Simulation summary

When a dilute Cu solute in Ti3W4C7 (R3) is calculated with r2SCAN meta-GGA, the heat of solution of Cu is 1.92 eV, the heat of solution of Cu at saturation is 1.92 eV, the change of volume by one atom of Cu is 8.7 Å³ and the excess of the heat at saturation over that from the element is 0.00 eV.
When a dilute Cu dopant in Zn₇Mo (Fm3̄m, cubic) is calculated with r2SCAN meta-GGA, the heat of solution of Cu is -0.24 eV, the heat of solution of Cu at saturation is 0.14 eV, the change of volume by one atom of Cu is -3.4 Å³ and the excess of the heat at saturation over that from the element is 0.38 eV.